Calculated properties

ZrSe2 on WSe2 by HSE06 with r2SCAN's spin-orbit shift → calculated band gap E<sub>g</sub> of WSe<sub>2</sub> 1.720 eV, calculated band gap E<sub>g</sub> of ZrSe<sub>2</sub> 1.075 eV
RaSnCl5F (Cm) by MVS → calculated electronic band gap 3.58 eV
orthorhombic Zr-Cu-Ga compound Zr<sub>3</sub>Cu<sub>4</sub>Ga<sub>4</sub> (#71) by r2SCAN → net spin moment 0.00 μB per atom
tetragonal Mg-V-Rh compound MgVRh<sub>2</sub> (#123) by r2SCAN → net spin moment 0.00 μB per atom
tetragonal Ni-Ga-Sn compound Ni<sub>12</sub>GaSn<sub>3</sub> (#123), 119Sn Mössbauer spectrum by r2SCAN → site-averaged isomer shift δ<sub>IS</sub> (CaSnO<sub>3</sub> or SnO<sub>2</sub> reference) 1.41 mm/s
hexagonal tantalum molybdenum silicide TaMoSi (#189) by r2SCAN → real dielectric function ε<sub>1</sub>(633 nm) 18, ε″(633 nm) 31
triclinic C<sub>12</sub>H<sub>26</sub>N<sub>6</sub>O<sub>8</sub> (#2) by r2SCAN+rVV10 → hole mass along an axis tilted 25° from [1−11] 9.3 m0, hole mass along an axis tilted 19° from [11−1] 17 m0
amorphous Zr<sub>0.54</sub>La<sub>0.46</sub>O<sub>1.77</sub> by r2SCAN with HSE06's shift (remark: a learned potential made the glass) → calculated Tauc gap energy E<sub>T</sub> 5.276 eV, refractive index at 633 nm 2.113
Ti2PtAl (Immm) by r2SCAN → net spin moment 0.00 μB per atom
SrIrF6·2H2O (P21/c) by r2SCAN → elastic constant C<sub>44</sub> 18.8 GPa, elastic constant C<sub>55</sub> 13.5 GPa, elastic constant C<sub>66</sub> 9.4 GPa, elastic constant C<sub>15</sub> 0.0 GPa, elastic constant C<sub>25</sub> -1.2 GPa, elastic constant C<sub>35</sub> 5.8 GPa
monoclinic potassium tantalum fluoride K<sub>2</sub>TaF<sub>7</sub> (#14) by r2SCAN → electron density-of-states effective mass 38 m0, conduction band effective density of states N<sub>c</sub> at 300 K 6e+21 per cm³, ΔE to next CB 0.00 eV, density-of-states mass m<sub>d</sub>* for holes 28 m0, effective DOS N<sub>v</sub> (T = 300 K) 3.7e+21 per cm³, ΔE(VB1–VB2) 0.00 eV
CaMo<sub>x</sub>Fe<sub>1−x</sub>O<sub>3</sub> (x = 0.75) (#62), random alloy by r2SCAN+U (remark: One of its two starts of the spins gave no result, and may have been far lower, so its energies are only upper limits) → cell volume per atom 11.8 A^3/atom
tetragonal potassium calcium hydride K<sub>2</sub>CaH<sub>4</sub> (#139) by r2SCAN → E<sub>form</sub> -0.42 eV per atom
rhombohedral barium yttrium iridium oxide Ba<sub>3</sub>YIrO<sub>6</sub> (#167) by r2SCAN → specific heat capacity at constant volume c<sub>V</sub> (T = 298 K) 0.295 J g⁻¹ K⁻¹
Ca4GeP4 (P42/nmc), Ge on Ca's site, in the growth that favours it most by r2SCAN with HSE06 band edges (remark: further charges may be stable) → defect formation energy at mid-gap 1.58 eV
tetragonal ordered Cd<sub>0.75</sub>Zn<sub>0.25</sub>Te (#121), Cd vacancy (VCd), site 2a at 0 0 0, in the growth that favours it most by r2SCAN+rVV10 with HSE06 band edges → defect formation energy at mid-gap 0.96 eV
tetragonal Zr-Ti-Ga compound Zr<sub>2</sub>TiGa<sub>2</sub> (#127), (100) face, 3.5 Å film by r2SCAN → specific surface energy 2.16 J m⁻²
orthorhombic ZnSrBaP2 (Cmc21) by r2SCAN+rVV10 → effective mass of electrons 0.37 m0
CdMgSSe (P3m1) by r2SCAN → lowest Γ-point phonon frequency excluding acoustic modes (imaginary reported as negative) 27.03 1/cm, orientationally averaged electronic relative permittivity ε<sub>r</sub>,∞ 4.783, orientationally averaged refractive index in the long-wavelength limit 2.187, refractive index difference n<sub>e</sub> − n<sub>o</sub> 0.016
CaLa2Pt9 (R-3m) by r2SCAN → avg. Im ε<sub>inter</sub> for λ from 800 to 2500 nm 42
orthorhombic sodium copper titanium sulfide NaCuTiS<sub>3</sub> (#62) by r2SCAN → modulus of the copper nuclear quadrupole coupling e²Qq/h 8.62 MHz, highest pure quadrupole resonance frequency of copper 4.44 MHz, V<sub>zz</sub> at the Ti nucleus -2.43 ×10²¹ V/m², EFG asymmetry parameter η at the Ti site 0.37, modulus of the titanium nuclear quadrupole coupling e²Qq/h 14.5 MHz, highest pure quadrupole resonance frequency of titanium 3.07 MHz
ternary skutterudite Rh2Ge3S3 (R-3) by r2SCAN → net spin moment 0.00 μB per atom
monoclinic sodium rhenium oxide Na<sub>5</sub>ReO<sub>6</sub> (#12), holes by r2SCAN+SOC (remark: The holes are so heavy that they may hop rather than move in bands, which the calculation assumes) → 900 K Seebeck coefficient when doped to 1e+18 carriers per cubic centimeter 936 μV K⁻¹, 900 K Seebeck coefficient when doped to 1e+19 carriers per cubic centimeter 738 μV K⁻¹, 900 K Seebeck coefficient when doped to 1e+20 carriers per cubic centimeter 539 μV K⁻¹, 900 K Seebeck coefficient when doped to 1e+21 carriers per cubic centimeter 340 μV K⁻¹
tetragonal lanthanum oxide La<sub>2</sub>O (#123) by r2SCAN → compression modulus 74 GPa
monoclinic rubidium copper platinum selenide RbCuPtSe<sub>3</sub> (#11) by r2SCAN+rVV10 → reflectivity (450 nm) 29 %, reflectivity (550 nm) 36 %, reflectivity (633 nm) 41 %, reflectivity (650 nm) 40 %
monoclinic C<sub>4</sub>H<sub>12</sub>Cu<sub>2</sub>F<sub>4</sub>N<sub>2</sub>O<sub>4</sub> (#15) by r2SCAN+rVV10 → hole mass along an axis tilted 16° from [101] 3.4 m0, b-axis hole effective mass 27 m0
monoclinic manganese tantalum oxide MnTaO<sub>4</sub> (#12) by r2SCAN+U → maximum spin moment within an atomic sphere 3.25 μB
TaRhNi2 (I-4m2) by PBEsol → lowest Γ-point phonon frequency excluding acoustic modes (imaginary reported as negative) 159.5 1/cm, ρ<sub>ph</sub>(300 K) in the ab plane 19.27 μΩ-cm, ρ<sub>ph</sub>(300 K) along c 20.25 μΩ-cm, conduction-electron mean free path at 300 K 6.562 nm
Sr2Pd3InSn4 (P-4m2), neutral Sn interstitial, 30-atom cell, from the pure elements by optB88-vdW (remark: doubtful: it includes the strain energy of another functional's geometry) → defect formation enthalpy ΔH<sub>f</sub> 1.71 eV
Sc5PS4 (Immm), (010) surface, 10.3 Å film by r2SCAN → specific surface energy 0.69 J m⁻²
tetragonal ZrO<sub>2</sub>(100)/monoclinic ScAl<sub>3</sub>N<sub>4</sub>(010) [wurtzite (11-20)] interface by r2SCAN+rVV10 with HSE06 band edges → valence band offset (ZrO<sub>2</sub> relative to ScAl<sub>3</sub>N<sub>4</sub>) -1.63 eV, conduction band offset (ZrO<sub>2</sub> relative to ScAl<sub>3</sub>N<sub>4</sub>) -0.98 eV
tetragonal Nb-Cr-W compound NbCrW (#115) by PET-OMat-S (machine-learned potential) → compression modulus 226 GPa